[r2SCAN+rVV10] Ba₂NCl (R3̄m): volume of the unit cell (hexagonal axes, Z = 3) = 327.2 Å³
[PET-OMAD-S (machine-learned potential)] HfRh₅ (Cmmm): volume of the unit cell (Z = 2) = 172.2 Å³, volume per atom = 14.35 Å³